First-principles data

Crystal	Space group	Functional	Remark	Result
Ag₁₆Be₇NiGe₈S₃₂	C2	r2SCANh	-	volume of the conventional unit cell 2543 Å³; number of atoms in the cell 128
Zn4PF5	I4/mcm	r2SCAN+rVV10	-	unit cell volume 496.8 Å³; number of formula units Z 4
LiTl2VCl5	Cmc21	r2SCAN+U+rVV10	-	cell volume (Z = 4) 901.1 Å³
Fe₂MnNi₄	Imm2	PET-OMat-S (machine-learned potential)	-	unit cell volume 154.5 Å³; number of atoms in the cell 14
SiGeO₄	C222₁	PET-OMat-S (machine-learned potential)	-	volume of the conventional unit cell (24 atoms) 367.5 Å³
BeCdZnTe3	P3m1	PBE	-	volume of the conventional unit cell 174.8 Å³; number of atoms in the cell 6
CoSn₈	P6̄2m	r2SCAN+rVV10	-	cell volume (9 atoms) 222.5 Å³
Rh4AuIn3	P4/mmm	r2SCAN	-	conventional cell volume 130.4 Å³; number of formula units Z 1
IrAl₅	Pmmm	r2SCAN+SOC	-	volume of the unit cell 89.35 Å³; number of formula units Z 1
MnInAl₂	I4/mmm	SevenNet-0 (machine-learned potential)	-	unit cell volume 132.7 Å³; number of formula units Z 2
scandium oxide bromide (ScOBr)	C2/m	PET-MAD-S 1.6+D3(BJ) (machine-learned potential)	-	unit cell volume (24 atoms) 468.8 Å³
RhTh₄Te₂Se	P2/m	r2SCAN+rVV10	-	cell volume V (8 atoms) 231.8 Å³
Ge₃Te₂Se	P3̄m1	r2SCAN+rVV10	-	conventional cell volume (Z = 1) 147.5 Å³; volume per atom 24.59 Å³
Fr₂AgGaF₆	Fm3̄m	optB86b-vdW	-	unit cell volume 706.2 Å³; number of atoms in the cell 40; volume per atom 17.66 Å³
CrMn₂Ru	Fm3̄m	PBEsol	doubtful	unit cell volume 197.9 Å³; number of atoms in the cell 16; volume per atom 12.37 Å³
CrMoF6	R-3	r2SCAN+U	-	volume of the unit cell (hexagonal axes) 308.6 Å³; number of formula units Z 3; volume per atom 12.86 Å³
Mg₂Hf₃Ta₂O₁₃	C2/m	PBE	-	cell volume V (Z = 2) 541.2 Å³
clinopyroxene NaScGe₂O₆	-	r2SCAN	-	unit cell volume 497.2 Å³; number of atoms in the cell 40
B2 ScCd	Pm-3m	r2SCAN	-	cell volume (Z = 1) 43.68 Å³; volume per atom 21.84 Å³
Cu2SnF8	C2/m	r2SCAN	-	unit cell volume (Z = 2) 273.5 Å³
Li2BaAs2	I4/mmm	HSE06	-	unit-cell volume 218.8 Å³; number of atoms in the cell 10
YNiAl₄	Pmma	r2SCAN	-	conventional cell volume 204.4 Å³; number of atoms in the cell 12
MnP-type PdSi	Pnma	MACE-MPA-0 (machine-learned potential)	-	volume of the conventional unit cell (Z = 4) 117.7 Å³
LaGeP₂	P1̄	r2SCAN+rVV10	-	unit cell volume (Z = 4) 357.8 Å³